orthorhombic Fe8Co3Pt2Ni3 (space group Amm2) (+1.6% biaxial strain parallel to (100)) was studied in PBEsol, where its maximum first-shell Co–neighbour separation r_max equals 2.606 angstrom and its (100) out-of-plane strain equals -1.281 %. monoclinic Nb10CoRh (space group C2/m) (-3% biaxial strain parallel to (100)) was studied in PBEsol, where its maximum first-shell Co–neighbour separation r_max equals 2.823 angstrom and its (100) out-of-plane strain equals 3.703 %.